1. trigonal Sr-Mg-Ag-Bi compound Sr3Mg2Ag2Bi4 in P-3m1, #164: PET-MAD-S 1.6 (machine-learned potential) unit cell volume 344.0 Å³, number of atoms in the cell 11
2. SrFe2P2 in I4/mmm: r2SCAN+rVV10 unit cell volume (Z = 2) 174.2 Å³
3. Sc4MnZn3 in P4/mmm: r²SCAN conventional cell volume 149.8 Å³, number of formula units Z 1, volume per atom 18.72 Å³
4. hexagonal Ca-Au-Bi compound CaAuBi in P63/mmc, #194: r²SCAN unit cell volume 164.1 Å³, number of atoms in the cell 6
5. triclinic BaNa2GeSSe3 in P1, #1: PBEsol (remark: doubtful: it relaxed to a cell whose proportions differ from the given one's by over 8%) cell volume 206.5 Å³, number of formula units Z 1
6. Cu2HgBr3I in P1: PET-OMAD-S (machine-learned potential) cell volume V 197.4 Å³, number of atoms in the cell 7
7. rhombohedral zirconium niobium vanadium nitride (ZrNb4VN6) in R3, #146: PET-OMat-S (machine-learned potential) cell volume V (hexagonal axes, Z = 3) 387.3 Å³
8. tetragonal mercury iodide (HgI) in I4/mmm, #139: r2SCAN+D4 cell volume V 290.0 Å³, number of atoms in the cell 8
9. cubic cesium rubidium fluoride (CsRbF2) in Fm-3m, #225: r²SCAN cell volume V (16 atoms) 347.7 Å³
10. CaMnO2 in Pmmn: r2SCAN+U volume of the conventional unit cell 98.40 Å³, number of atoms in the cell 8, volume per atom 12.30 Å³
11. hexagonal Au-Bi-Sn compound Au2BiSn in P-6m2, #187: MACE-MPA-0 (machine-learned potential) unit cell volume (Z = 1) 100.8 Å³
12. rhombohedral Ba-Rh compound Ba2Rh in R-3m, #166: PBE volume of the unit cell (hexagonal axes, 9 atoms) 385.7 Å³, volume per atom 42.85 Å³
13. orthorhombic potassium copper sulfide (KCuS) in Pnma, #62: PET-OMat-S (machine-learned potential) unit cell volume (Z = 4) 359.1 Å³, volume per atom 29.92 Å³
14. Au3Al3SeS5 in Cm: PBEsol+D3(BJ) cell volume V 456.0 Å³, number of formula units Z 2, volume per atom 19.00 Å³
15. Hf2IrGa in P21/m: r²SCAN unit-cell volume 148.4 Å³, number of atoms in the cell 8
16. hexagonal Lu-In compound Lu2In in P63/mmc, #194: r2SCAN+rVV10 unit cell volume 153.2 Å³, number of formula units Z 2
17. trigonal indium fluoride (In2F) in P-3m1, #164: PBE volume of the unit cell (3 atoms) 65.40 Å³
18. orthorhombic cesium mercury chloride (Cs3Hg2Cl7) in Amm2, #38: HSE06 conventional cell volume 802.6 Å³, number of atoms in the cell 24
19. KMnCl2F in P4/mmm: r2SCAN+U cell volume (5 atoms) 108.4 Å³, volume per atom 21.68 Å³
20. hexagonal Mn3Fe9B2P4 in P-62m, #189: PBE unit cell volume 192.4 Å³, number of formula units Z 1, volume per atom 10.69 Å³
21. tetragonal Ta-Au compound Ta4Au in I4/m, #87: vdW-DF2 cell volume V 192.4 Å³, number of atoms in the cell 10, volume per atom 19.24 Å³
22. monoclinic lead tin mercury telluride (Pb3Sn2HgTe6) in C2/m, #12: PBEsol unit cell volume 755.8 Å³, number of atoms in the cell 24, volume per atom 31.49 Å³
23. antiperovskite Sc3AlN: PBEsol volume of the conventional unit cell 83.77 Å³, number of atoms in the cell 5
24. hexagonal strontium palladium arsenide (SrPdAs) in P63/mmc, #194: r²SCAN conventional cell volume (Z = 2) 142.3 Å³
25. LaPd2As2 in I4/mmm: PBEsol volume of the unit cell 190.2 Å³, number of atoms in the cell 10, volume per atom 19.02 Å³
26. tetragonal Mn-Al compound MnAl2 in P4/mmm, #123: r²SCAN volume of the unit cell 48.81 Å³, number of formula units Z 1
27. monoclinic magnesium hafnium zirconium nitride (Mg2HfZr3N6) in C2, #5: r²SCAN unit cell volume 276.5 Å³, number of atoms in the cell 24
28. orthorhombic Fe-Cd-In compound FeCdIn8 in C222, #21: PBEsol cell volume (Z = 2) 482.2 Å³
29. tetragonal strontium calcium hafnium oxide (Sr2CaHf2O7) in I4mm, #107: MACE-MPA-0+D3(BJ) (machine-learned potential) unit-cell volume (24 atoms) 345.3 Å³, volume per atom 14.39 Å³
30. trigonal HfNbCSn in P-3m1, #164: r²SCAN unit cell volume (8 atoms) 132.5 Å³, volume per atom 16.56 Å³
31. tetragonal strontium cadmium zinc silicide (SrCdZnSi2) in I-4m2, #119: HSE12s cell volume V 211.5 Å³, number of formula units Z 2, volume per atom 21.15 Å³
32. tetragonal Mn-Co-Ni compound Mn5Co4Ni in P4/mmm, #123: PBEsol unit-cell volume (10 atoms) 112.5 Å³, volume per atom 11.25 Å³